With r2SCAN+rVV10, we obtain for GeS (space group I4/m) a net magnetic moment of 0.00 μB per formula unit.